{"formula": "CaGaGe", "sg": "#44", "xc": "r2SCAN meta-GGA", "quadrupole coupling size (Ge) [MHz]": 28.7, "highest NQR line (Ge) [MHz]": 4.77}
{"formula": "Sr2Pd3ZnGe4", "sg": "#115", "xc": "r2SCAN meta-GGA", "quadrupole coupling size (Zn) [MHz]": 1.63, "highest NQR line (Zn) [MHz]": 0.488}
{"formula": "Zr2NiSb", "sg": "#11", "xc": "r2SCAN meta-GGA", "quadrupole coupling size (Sb) [MHz]": 29.9, "highest NQR line (Sb) [MHz]": 8.10}
{"formula": "LaMg3As3", "sg": "#148", "xc": "r2SCAN+rVV10", "quadrupole coupling size (Mg) [MHz]": 2.83, "highest NQR line (Mg) [MHz]": 0.804, "field gradient Vzz (As) [×10²¹ V/m²]": -3.28, "field gradient's asymmetry (As)": 0.78, "quadrupole coupling size (As) [MHz]": 24.6, "highest NQR line (As) [MHz]": 13.5}